[r²SCAN] Cs2CaSiO4 in Pca21: total spin moment = 0.00 μB per formula unit